Computed values

| Crystal | Space group | Method | Result |
|---|---|---|---|
| Heusler LiPd₂Ge | - | PBE | unit cell volume 225.0 Å³; number of formula units Z 4; volume per atom 14.06 Å³ |
| Ag₂HgSnSTe₃ | Cm, no. 8 | OFR2 | conventional cell volume (Z = 2) 487.1 Å³ |
| LuPdGa | Pnma, no. 62 | r2SCAN | unit-cell volume 223.3 Å³; number of formula units Z 4; volume per atom 18.61 Å³ |
| SrY₂Cl₈ | P4/mmm, no. 123 | PBEsol | unit cell volume 288.1 Å³; number of atoms in the cell 11 |